Task: estimate the HSE06 hybrid DFT result for CrPaGe2O8 in I-4m2, tetragonal.
Answer: calculated least direct gap 3.14 eV and calculated band gap with spin-orbit coupling 3.07 eV

Q: What does r2SCAN+rVV10 give for KRuH2Br8 in C2/m, monoclinic?
A: The calculated least direct gap is 0.29 eV.

Task: estimate the HSE06 hybrid DFT result for C12H10Br2N2Zn in P-1, triclinic.
Answer: calculated least direct gap 3.26 eV and calculated band gap with spin-orbit coupling 3.25 eV

Q: What does HSE06 hybrid DFT give for copper phosphate (Cu3(PO4)2) in P2_1/c, monoclinic?
A: The calculated least direct gap is 3.91 eV.